Calculated properties

Within r2SCAN, Sc7Se6S (R-3) is found to have an energy of formation of -1.86 eV/atom.

Within r2SCAN, Na2AgNpSe4 (P2/m) is found to have an energy of formation of -1.16 eV/atom.

Within r2SCAN, LaNi2GaSn (P4/nmm) is found to have an energy of formation of -0.56 eV/atom.

orthorhombic AlFe$_{14}$V (Cmmm, orthorhombic) was studied in r2SCAN, where its energy of formation equals -0.08 eV/atom.

tetragonal GaInTi$_2$ (P4/mmm, tetragonal) was studied in r2SCAN, where its energy of formation equals -0.40 eV/atom.

rhombohedral Ti$_2$FeLiO$_6$ (R3, rhombohedral) was studied in r2SCAN+U, where its energy of formation equals -2.75 eV/atom.

trigonal RuK$_2$F$_6$ (P$\bar{3}$m1, trigonal) was studied in PBEsol, where its energy of formation equals -2.33 eV/atom.

Within r2SCAN+rVV10, orthorhombic GeSbSe (Pnna, orthorhombic) is found to have an energy of formation of -0.15 eV/atom.

tetragonal RhNi$_3$Ca$_2$As$_4$ (P$\bar{4}$m2, tetragonal) was studied in r2SCAN, where its energy of formation equals -0.75 eV/atom.

Within r2SCAN, trigonal Zr$_3$WSe$_4$Te$_4$ (P3m1, trigonal) (remark: doubtful: it includes the strain energy of another functional's geometry) is found to have an energy of formation of -0.84 eV/atom.

monoclinic NbCaBa$_2$O$_6$ (C2/m, monoclinic) was studied in LDA (remark: doubtful: it includes the strain energy of another functional's geometry), where its energy of formation equals -3.08 eV/atom.

monoclinic RuHgTlCl$_6$ (C2, monoclinic) was studied in r2SCAN+rVV10, where its energy of formation equals -0.90 eV/atom.

Within r2SCAN, orthorhombic Ga$_5$Pd$_6$Mg (Cmmm, orthorhombic) is found to have an energy of formation of -0.62 eV/atom.

Hf3SnS7Se (P3m1) was studied in HSE06+D3(BJ), where its energy of formation equals -1.51 eV/atom.

triclinic CuSc$_2$S$_2$Te$_2$O$_{14}$ (P$\bar{1}$, triclinic) was studied in SevenNet-l3i5 (machine-learned potential), where its energy of formation equals -1.75 eV/atom.

orthorhombic ZnSr$_2$SbP (Ima2, orthorhombic) was studied in PBEsol, where its energy of formation equals -0.86 eV/atom.